First-principles data

Q: What does r2SCAN give for BaPt5Ga3 (space group Cmcm, #63)?
A: The hyperbolic window width is 0.00 eV and the interband ε2 averaged over 800–2500 nm is 42.

Q: What does r2SCAN+rVV10 give for YSnBi2 (space group P4/mmm, #123)?
A: The hyperbolic window width is 0.00 eV and the interband ε2 averaged over 800–2500 nm is 36.

Task: estimate the r2SCAN result for SmZn2 (space group Imma, #74).
Answer: hyperbolic window width 0.00 eV and interband ε2 averaged over 800–2500 nm 36

Task: estimate the r2SCAN result for Ca2PdPt3As4 (space group P-4m2, #115).
Answer: hyperbolic window width 0.00 eV and interband ε2 averaged over 800–2500 nm 34

Q: What does r2SCAN give for Ca2NiSn6 (space group Amm2, #38)?
A: The hyperbolic window width is 0.00 eV and the interband ε2 averaged over 800–2500 nm is 33.

Q: What does r2SCAN give for LaMgGa (space group Pnma, #62)?
A: The hyperbolic window width is 0.00 eV and the interband ε2 averaged over 800–2500 nm is 41.

Task: estimate the r2SCAN result for La6AuGa (space group I4/mmm, #139).
Answer: hyperbolic window width 0.00 eV and interband ε2 averaged over 800–2500 nm 58

Q: What does r2SCAN+rVV10 give for Y3PtTe (space group P2_1/m, #11)?
A: The hyperbolic window width is 0.00 eV and the interband ε2 averaged over 800–2500 nm is 28.

Q: What does r2SCAN give for AcMg2Au (space group Cmcm, #63)?
A: The hyperbolic window width is 0.00 eV and the interband ε2 averaged over 800–2500 nm is 36.

Q: What does r2SCAN give for Y2Ni2Au (space group Cmmm, #65)?
A: The hyperbolic window width is 0.00 eV and the interband ε2 averaged over 800–2500 nm is 29.

Q: What does r2SCAN give for Cu4PdS4 (space group I-42m)?
A: The hyperbolic window width is 0.00 eV and the interband ε2 averaged over 800–2500 nm is 29.

Task: estimate the r2SCAN result for ScZrPd2 (space group Cmcm, #63).
Answer: hyperbolic window width 0.00 eV and interband ε2 averaged over 800–2500 nm 41

Q: What does r2SCAN+rVV10 give for Pt2SbTe (space group R3m, #160)?
A: The hyperbolic window width is 0.00 eV and the interband ε2 averaged over 800–2500 nm is 40.

Q: What does r2SCAN give for SrAgIn2 (space group R-3m)?
A: The hyperbolic window width is 0.00 eV and the interband ε2 averaged over 800–2500 nm is 27.

Q: What does r2SCAN give for PdAgZn6 (space group P-6m2, #187)?
A: The hyperbolic window width is 0.00 eV and the interband ε2 averaged over 800–2500 nm is 19.

Q: What does r2SCAN give for AgPdS4 (space group P2/c)?
A: The hyperbolic window width is 0.00 eV and the interband ε2 averaged over 800–2500 nm is 6.2.

Task: estimate the r2SCAN result for Ca2RhCuIn (space group Imm2).
Answer: hyperbolic window width 0.00 eV and interband ε2 averaged over 800–2500 nm 23

Q: What does r2SCAN give for Mg3Cu2Al7 (space group R-3m)?
A: The hyperbolic window width is 0.00 eV and the interband ε2 averaged over 800–2500 nm is 71.

Q: What does r2SCAN give for PtCu4Zn4 (space group I4/mmm, #139)?
A: The hyperbolic window width is 0.00 eV and the interband ε2 averaged over 800–2500 nm is 26.

Q: What does r2SCAN give for La3Au9Sn2 (space group Immm, #71)?
A: The hyperbolic window width is 0.00 eV and the interband ε2 averaged over 800–2500 nm is 53.

Task: estimate the r2SCAN result for La5Ru2Pd (space group I4/mcm).
Answer: hyperbolic window width 0.00 eV and interband ε2 averaged over 800–2500 nm 50

Task: estimate the r2SCAN result for MgZn7Ga12 (space group R-3, #148).
Answer: hyperbolic window width 0.00 eV and interband ε2 averaged over 800–2500 nm 111

Q: What does r2SCAN give for Hf2ZrCo (space group Pnma, #62)?
A: The hyperbolic window width is 0.00 eV and the interband ε2 averaged over 800–2500 nm is 48.

Task: estimate the r2SCAN result for Mg2Zn (space group P-62m, #189).
Answer: hyperbolic window width 0.00 eV and interband ε2 averaged over 800–2500 nm 77

Q: What does r2SCAN give for Y2AgSn (space group Amm2)?
A: The hyperbolic window width is 0.00 eV and the interband ε2 averaged over 800–2500 nm is 23.

Q: What does r2SCAN give for Sr4AgAu3 (space group Pmm2, #25)?
A: The hyperbolic window width is 0.00 eV and the interband ε2 averaged over 800–2500 nm is 23.

Task: estimate the r2SCAN+rVV10 result for AuSn3Sb2 (space group Immm, #71).
Answer: hyperbolic window width 0.00 eV and interband ε2 averaged over 800–2500 nm 77

Q: What does r2SCAN give for IrZnIn (space group Pmmm)?
A: The hyperbolic window width is 0.00 eV and the interband ε2 averaged over 800–2500 nm is 2.9.

Q: What does r2SCAN+rVV10 give for RbTaTe3 (space group P6_3/mmc, #194)?
A: The hyperbolic window width is 0.00 eV and the interband ε2 averaged over 800–2500 nm is 14.

Q: What does r2SCAN give for ScNiRh (space group Imma)?
A: The hyperbolic window width is 0.00 eV and the interband ε2 averaged over 800–2500 nm is 52.

Q: What does r2SCAN give for BaYPd10 (space group Pmmm, #47)?
A: The hyperbolic window width is 0.00 eV and the interband ε2 averaged over 800–2500 nm is 38.

Task: estimate the r2SCAN result for CaMg5Rh2 (space group Immm).
Answer: hyperbolic window width 0.00 eV and interband ε2 averaged over 800–2500 nm 37